Calculated properties

- LiTlUTe<sub>3</sub> (lithium thallium uranium telluride) (Cmcm, #63): r2SCAN+rVV10 formation energy -0.87 eV per atom
- Nb2NiBi (P21/m): PBEsol formation energy 0.09 eV per atom